DFT results

Q: What does DFT-r2SCAN give for CsAc(SO<sub>4</sub>)<sub>2</sub> in P2<sub>1</sub>/m, #11?
A: The minimum sulfur–oxygen bond distance d<sub>min</sub> is 1.47 Å, the minimum actinium–oxygen bond distance d<sub>min</sub> is 2.51 Å and the minimum cesium–oxygen bond distance d<sub>min</sub> is 2.99 Å.

Q: What does DFT-r2SCAN give for SrYb<sub>2</sub>(PO<sub>4</sub>)<sub>2</sub>·2H<sub>2</sub>O in C2/m, #12?
A: The minimum hydrogen–oxygen bond distance d<sub>min</sub> is 0.97 Å, the minimum phosphorus–oxygen bond distance d<sub>min</sub> is 1.53 Å, the minimum ytterbium–oxygen bond distance d<sub>min</sub> is 2.34 Å and the minimum strontium–oxygen bond distance d<sub>min</sub> is 2.54 Å.

Q: What does DFT-r2SCAN give for Zr2O(AsO4)2 in Cmce?
A: The minimum arsenic–oxygen bond distance d<sub>min</sub> is 1.65 Å and the minimum zirconium–oxygen bond distance d<sub>min</sub> is 1.95 Å.

Q: What does r²SCAN+rVV10 give for Cu2HgSnTe3Se in Cm?
A: The minimum copper–selenium bond distance d<sub>min</sub> is 2.41 Å, the minimum copper–tellurium bond distance d<sub>min</sub> is 2.56 Å, the minimum tin–selenium bond distance d<sub>min</sub> is 2.61 Å and the minimum mercury–selenium bond distance d<sub>min</sub> is 2.72 Å.

Q: What does r²SCAN+rVV10 give for Na<sub>2</sub>In<sub>2</sub>Se<sub>3</sub>S in C2, #5?
A: The minimum indium–sulfur bond distance d<sub>min</sub> is 2.47 Å, the minimum indium–selenium bond distance d<sub>min</sub> is 2.58 Å and the minimum sodium–sulfur bond distance d<sub>min</sub> is 2.76 Å.

Task: estimate the DFT-r2SCAN result for lithium aluminum sulfide (LiAl<sub>5</sub>S<sub>8</sub>) in F-43m, #216.
Answer: minimum lithium–sulfur bond distance d<sub>min</sub> 2.30 Å and minimum aluminum–sulfur bond distance d<sub>min</sub> 2.31 Å

Q: What does r²SCAN+rVV10 give for CH<sub>3</sub>OSCl in P2<sub>1</sub>/c, #14?
A: The minimum carbon–hydrogen bond distance d<sub>min</sub> is 1.09 Å, the minimum oxygen–sulfur bond distance d<sub>min</sub> is 1.47 Å and the minimum sulfur–chlorine bond distance d<sub>min</sub> is 2.16 Å.

Q: What does DFT-r2SCAN give for Sr3SnRuO7 in I4mm?
A: The minimum ruthenium–oxygen bond distance d<sub>min</sub> is 1.99 Å, the minimum tin–oxygen bond distance d<sub>min</sub> is 1.99 Å and the minimum strontium–oxygen bond distance d<sub>min</sub> is 2.42 Å.